Within r2SCAN with HSE06 band edges, a vacant cadmium site (VCd) in cubic Zn₃CdSe₄ in P4̄3m (under the most favorable growth conditions for the defect) (remark: further charges may be stable) is found to have a formation energy at the VBM for charge state +2 of 1.53 eV, a formation energy at the VBM for charge state 0 of 2.09 eV, a formation energy at the VBM for charge state -1 of 2.40 eV and a formation energy at the VBM for charge state -2 of 3.41 eV.

Within r2SCAN+rVV10 with HSE06 band edges, a hydrogen interstitial defect (Hᵢ) in monoclinic In₃Sc₂YSe₆ in C2/m (under the most favorable growth conditions for the defect) is found to have a formation energy at the VBM for charge state +1 of 2.30 eV, a formation energy at the VBM for charge state 0 of 1.59 eV and a formation energy at the VBM for charge state -1 of 1.59 eV.

An iron dopant on a magnesium site (FeMg) in tetragonal Cd₃Mg₂TeS₄ in I4̄m2 (under the most favorable growth conditions for the defect) was studied in r2SCAN+rVV10 with HSE06 band edges, where its formation energy at the VBM for charge state +1 equals -0.03 eV, its formation energy at the VBM for charge state 0 equals 0.26 eV and its formation energy at the VBM for charge state -1 equals 2.30 eV.

Within r2SCAN with HSE06 band edges, a vacant barium site (VBa) in trigonal Pt₂Ba₅O₉ in P321 (Wyckoff 1a (0, 0, 0), at the chemical potential limit that most favors the defect) (remark: further charges may be stable) is found to have a formation energy at the VBM for charge state -1 of 2.22 eV and a formation energy at the VBM for charge state -2 of 3.18 eV.

A hydrogen interstitial defect (Hᵢ) in rock-salt barium telluride in Fm3̄m (under the most favorable growth conditions for the defect) was studied in r2SCAN+rVV10 with HSE06 band edges, where its formation energy at the VBM for charge state +1 equals 0.80 eV, its formation energy at the VBM for charge state 0 equals 2.28 eV and its formation energy at the VBM for charge state -1 equals 3.24 eV.

A palladium-on-cadmium antisite defect (PdCd) in rhombohedral PdCdF₆ in R3̄ (under the most favorable growth conditions for the defect) was studied in r2SCAN with HSE06 band edges (remark: further charges may be stable), where its formation energy at the VBM for charge state +2 equals -2.45 eV, its formation energy at the VBM for charge state +1 equals -1.65 eV and its formation energy at the VBM for charge state 0 equals -0.01 eV.

Within r2SCAN with HSE06 band edges, a vacant arsenic site (VAs) in cubic Ga₈As₇P in F4̄3m (Wyckoff 4a (0, 0, 0), at the chemical potential limit that most favors the defect) (remark: further charges may be stable) is found to have a formation energy at the VBM for charge state +3 of 2.03 eV, a formation energy at the VBM for charge state +2 of 2.08 eV, a formation energy at the VBM for charge state +1 of 1.91 eV and a formation energy at the VBM for charge state 0 of 3.40 eV.

Within r2SCAN with HSE06 band edges, a vacant oxygen site (VO) in trigonal GaScCu₂O₄ in P3̄m1 (2d (1/3, 2/3, z) with z = 0.42, growth limit where the defect's ΔH_f is lowest) (remark: further charges may be stable) is found to have a formation energy at the VBM for charge state +2 of 2.04 eV, a formation energy at the VBM for charge state +1 of 2.52 eV and a formation energy at the VBM for charge state 0 of 3.28 eV.

B on C's site in 10H-SiC in P3m1 (site 1a at 0 0 0.48, in the growth that favours it most) was studied in r2SCAN with HSE06 band edges, where its formation energy at the VBM for charge state +1 equals 1.50 eV, its formation energy at the VBM for charge state 0 equals 1.93 eV and its formation energy at the VBM for charge state -1 equals 3.02 eV.

A lithium dopant on a magnesium site (LiMg) in monoclinic HgMg₂Te₃ in Cc (Wyckoff 4a (0.0, 0.25, 0.5), at the chemical potential limit that most favors the defect) was studied in r2SCAN+rVV10 with HSE06 band edges (remark: further charges may be stable), where its formation energy at the VBM for charge state +1 equals 1.01 eV and its formation energy at the VBM for charge state -1 equals 1.29 eV.

Within r2SCAN with HSE06 band edges, F on O's site in Sr2Ti3O8 in C2/m (site 8j at 0.1 0.22 0.89, in the growth that favours it most) (remark: further charges may be stable) is found to have a formation energy at the VBM for charge state +1 of -3.59 eV.

Within r2SCAN+rVV10 with HSE06 band edges, Zr on Er's site in Er2MgSe4 in Fd-3m (in the growth that favours it most) (remark: further charges may be stable) is found to have a formation energy at the VBM for charge state +1 of -1.40 eV and a formation energy at the VBM for charge state 0 of 0.27 eV.

The aluminum self-interstitial (Alᵢ) in chalcopyrite AlInAs₂ (under the most favorable growth conditions for the defect) was studied in r2SCAN+rVV10 with HSE06 band edges, where its formation energy at the VBM for charge state +3 equals 0.74 eV, its formation energy at the VBM for charge state +2 equals 1.44 eV, its formation energy at the VBM for charge state +1 equals 2.40 eV, its formation energy at the VBM for charge state 0 equals 3.94 eV and its formation energy at the VBM for charge state -2 equals 7.82 eV.

Within r2SCAN with HSE06 band edges, a chromium dopant on a gallium site (CrGa) in Rh2O3(II)-type gallium oxide (under the most favorable growth conditions for the defect) is found to have a formation energy at the VBM for charge state +3 of -3.48 eV.

Within r2SCAN with HSE06 band edges, the hafnium self-interstitial (Hfᵢ) in HZO in P4̄m2 (under the most favorable growth conditions for the defect) (remark: further charges may be stable) is found to have a formation energy at the VBM for charge state +4 of -11.89 eV and a formation energy at the VBM for charge state +2 of -4.57 eV.

A lanthanum dopant on a calcium site (LaCa) in rhombohedral CaZnC₂O₆ in R3̄ (under the most favorable growth conditions for the defect) was studied in r2SCAN with HSE06 band edges, where its formation energy at the VBM for charge state +1 equals -2.30 eV, its formation energy at the VBM for charge state 0 equals 2.90 eV and its formation energy at the VBM for charge state -1 equals 7.81 eV.

Within r2SCAN with HSE06 band edges, Li on Zn's site in Ca2CuZn2P3 in P63/mmc (in the growth that favours it most) (remark: Its formation energy is below zero at every Fermi level, so either the crystal takes up this defect in bulk, or a competing phase that would limit it isn't listed) is found to have a formation energy at the VBM for charge state 0 of -0.36 eV and a formation energy at the VBM for charge state -1 of -0.35 eV.

Within r2SCAN with HSE06 band edges, the magnesium self-interstitial (Mgᵢ) in antifluorite magnesium stannide (under the most favorable growth conditions for the defect) (remark: further charges may be stable) is found to have a formation energy at the VBM for charge state +2 of 0.73 eV, a formation energy at the VBM for charge state +1 of 0.90 eV and a formation energy at the VBM for charge state 0 of 1.09 eV.

Within r2SCAN with HSE06 band edges, the scandium self-interstitial (Scᵢ) in pyrochlore scandium disilicate in Fd3̄m (under the most favorable growth conditions for the defect) (remark: further charges may be stable) is found to have a formation energy at the VBM for charge state +3 of -4.10 eV, a formation energy at the VBM for charge state +2 of -0.32 eV and a formation energy at the VBM for charge state +1 of 3.69 eV.

Within r2SCAN with HSE06 band edges, a vacant silver site (VAg) in tetragonal GaInAg₂S₄ in I4̄ (Wyckoff position 2c at (0, 0.5, 0.25), growth conditions giving the defect its lowest formation energy) is found to have a formation energy at the VBM for charge state +1 of 1.63 eV, a formation energy at the VBM for charge state 0 of 1.20 eV and a formation energy at the VBM for charge state -1 of 1.30 eV.

Within r2SCAN with HSE06 band edges, a silicon dopant on a boron site (SiB) in monoclinic CuBSeS in Cc (under the most favorable growth conditions for the defect) is found to have a formation energy at the VBM for charge state +1 of 0.61 eV, a formation energy at the VBM for charge state 0 of 2.62 eV and a formation energy at the VBM for charge state -1 of 4.38 eV.

Within r2SCAN with HSE06 band edges, a nitrogen dopant on an oxygen site (NO) in 2H-copper aluminum oxide (under the most favorable growth conditions for the defect) (remark: further charges may be stable) is found to have a formation energy at the VBM for charge state 0 of 4.15 eV and a formation energy at the VBM for charge state -1 of 4.99 eV.

A magnesium-on-beryllium antisite defect (MgBe) in tetragonal BeMgSe₂ in I4̄2d (under the most favorable growth conditions for the defect) was studied in r2SCAN with HSE06 band edges, where its formation energy at the VBM for charge state 0 equals 0.18 eV.

A vacant hafnium site (VHf) in orthorhombic HfInCuS₄ in Imma (under the most favorable growth conditions for the defect) was studied in r2SCAN with HSE06 band edges (remark: further charges may be stable), where its formation energy at the VBM for charge state -4 equals 5.90 eV.

Within r2SCAN with HSE06 band edges, Zn vacancy in ZnAs in Pbca (in the growth that favours it most) (remark: further charges may be stable) is found to have a formation energy at the VBM for charge state 0 of 1.35 eV, a formation energy at the VBM for charge state -1 of 1.36 eV and a formation energy at the VBM for charge state -2 of 1.39 eV.

Mg on Cu's site in AgCuAl2S4 in I-42m (in the growth that favours it most) was studied in r2SCAN with HSE06 band edges (remark: further charges may be stable), where its formation energy at the VBM for charge state +1 equals -0.59 eV and its formation energy at the VBM for charge state -1 equals 4.31 eV.

Within r2SCAN with HSE06 band edges, an aluminum dopant on a tin site (AlSn) in tetragonal SnIn₂ZnP₄ in I4̄2m (under the most favorable growth conditions for the defect) is found to have a formation energy at the VBM for charge state 0 of 0.88 eV and a formation energy at the VBM for charge state -1 of 0.91 eV.

Within r2SCAN+rVV10 with HSE06 band edges, O on Se's site in AgInP2Se6 in P-31c (in the growth that favours it most) is found to have a formation energy at the VBM for charge state +1 of 0.66 eV, a formation energy at the VBM for charge state 0 of 0.73 eV, a formation energy at the VBM for charge state -1 of 2.52 eV and a formation energy at the VBM for charge state -2 of 4.29 eV.

Cu on Zn's site in ZnTe in F-43m (in the growth that favours it most) was studied in r2SCAN+rVV10 with HSE06 band edges, where its formation energy at the VBM for charge state 0 equals 0.67 eV and its formation energy at the VBM for charge state -1 equals 0.91 eV.

Mg on Cu's site in Sr2CuO2Br in R-3m (in the growth that favours it most) was studied in r2SCAN with HSE06 band edges, where its formation energy at the VBM for charge state +1 equals 0.58 eV and its formation energy at the VBM for charge state -1 equals 7.07 eV.

Mg on La's site in La6WO12 in R-3 (in the growth that favours it most) was studied in r2SCAN with HSE06 band edges, where its formation energy at the VBM for charge state +2 equals 0.11 eV, its formation energy at the VBM for charge state +1 equals 0.82 eV, its formation energy at the VBM for charge state 0 equals 2.38 eV and its formation energy at the VBM for charge state -1 equals 3.44 eV.

A nickel dopant on a zinc site (NiZn) in kesterite-type ZnCu₂GeTe₄ (under the most favorable growth conditions for the defect) was studied in r2SCAN+rVV10 with HSE06 band edges, where its formation energy at the VBM for charge state +1 equals 0.69 eV, its formation energy at the VBM for charge state 0 equals 0.41 eV, its formation energy at the VBM for charge state -1 equals 0.95 eV and its formation energy at the VBM for charge state -2 equals 1.94 eV.